Calculated properties

Sb₂AsTe (R-3m) by r²SCAN+rVV10 => per-atom electron population of the occupied Sb(5s) states 1.8, occupied Sb 5s band center relative to the Fermi level -9.17 eV, per-atom electron population of the occupied Sb(5p) states 2.9, occupied Sb 5p band center relative to the Fermi level -3.60 eV, per-atom electron population of the occupied As(4s) states 1.8, occupied As 4s band center relative to the Fermi level -11.06 eV
Ag₂InGaSe₄ (I-4) by DFT-PBEsol => bulk elastic modulus 57 GPa
amorphous alumina with a crystalline CuPt overlayer, with 2 interfacial O atoms per nm² by DFT (r2SCAN) (remark: a learned potential made the glass; this method failed its lab check) => WF_eff 6.230 eV
In3BiSe (P21/m) by r²SCAN+rVV10 => ⟨V_Bader⟩(In) 26.9 Å^3, ⟨V_Bader⟩(Bi) 35.8 Å^3, ⟨V_Bader⟩(Se) 33.3 Å^3
UO₂F₂ (R-3m), n-type carriers by r²SCAN+SOC (remark: The electrons are so heavy that they may hop rather than move in bands, which the calculation assumes) => Seebeck coefficient (1e+18 cm⁻³ doping, 900 K) -882 uV/K, Seebeck coefficient (1e+19 cm⁻³ doping, 900 K) -684 uV/K, Seebeck coefficient (1e+20 cm⁻³ doping, 900 K) -485 uV/K, Seebeck coefficient (1e+21 cm⁻³ doping, 900 K) -285 uV/K
CeGdAs (I4/mmm) by DFT (r2SCAN) => mean imaginary dielectric constant ε₂ due to interband transitions at wavelengths of 800 to 2500 nm 29
Co₂Ru₂GeSi (P4mm) by SevenNet-l3i5 (machine-learned potential) (remark: doubtful: the cell is unstable against strain in DFT) => elastic stiffness constant C11 228.6 GPa, elastic stiffness constant C12 160.2 GPa, elastic stiffness constant C13 209.0 GPa, elastic stiffness constant C33 501.7 GPa, elastic stiffness constant C44 -94.67 GPa
CsLi₂I₃ (P-4m2) by DFT (r2SCAN) => electron effective mass 0.35 m_e